DFT results

HgTl2SnI4 (space group C2/m), neutral I interstitial, 24-atom cell, from the pure elements | r2SCAN | defect formation enthalpy ΔH$_{f}$: 0.1 eV
V2Pd (space group Fd-3m), neutral H interstitial, 24-atom cell, V-rich | optB88-vdW (remark: doubtful: it includes the strain energy of another functional's geometry) | defect formation enthalpy ΔH$_{f}$: 0.3 eV
monoclinic O$_{7}$PbTi$_{3}$ (space group P2$_{1}$/m), neutral Pb vacancy defect (VPb), at the Pb-rich extreme | r2SCAN | defect formation enthalpy ΔH$_{f}$: 4.7 eV
monoclinic As$_{4}$Ga$_{7}$PSb$_{2}$ (space group C2), neutral As antisite on the Sb site (AsSb) (site 2 of 2), 28-atom host supercell, chemical potentials taken from the elemental phases | optB86b-vdW (remark: doubtful: it includes the strain energy of another functional's geometry) | defect formation enthalpy ΔH$_{f}$: -0.6 eV
monoclinic Al$_{2}$Ga$_{5}$N$_{8}$Sc (space group Cm), neutral N vacancy defect (VN) (site 4 of 8), 32-atom host supercell, chemical potentials taken from the elemental phases | PET-OMat-S (machine-learned potential) | defect formation enthalpy ΔH$_{f}$: 3.6 eV
cubic TeTi$_{3}$ (space group Pm$\bar{3}$n), neutral Te vacancy defect (VTe), 32-atom supercell, Ti-rich conditions | MACE-MPA-0 (machine-learned potential) | defect formation enthalpy ΔH$_{f}$: 2.5 eV
monoclinic Hg$_{7}$Se$_{3}$Te$_{4}$ (space group Cm), neutral Se vacancy defect (VSe) (site 1 of 3), 42-atom host supercell, chemical potentials taken from the elemental phases | PBEsol | defect formation enthalpy ΔH$_{f}$: 1.4 eV
tetragonal CaGaN (space group P4/nmm), neutral N vacancy defect (VN), at the N-rich extreme | r2SCAN | defect formation enthalpy ΔH$_{f}$: 1.4 eV